Calculated properties

GGA-PBEsol gives In2Ga3Al2P7 in R3m, rhombohedral a volume of the unit cell (hexagonal axes, 42 atoms) of 910.1 Å³ and a volume per atom of 21.67 Å³. r2SCAN+rVV10 gives AgAsSe in P-3m1, trigonal a volume of the unit cell of 148.1 Å³ and a number of formula units Z of 2. r2SCAN+rVV10 gives TlGa(BO3)2 in R-3, rhombohedral a conventional cell volume (hexagonal axes) of 295.8 Å³ and a number of atoms in the cell of 30. GGA-PBEsol predicts that ScZnTlC2 in P-4m2 has a cell volume V of 80.50 Å³ and a number of formula units Z of 1.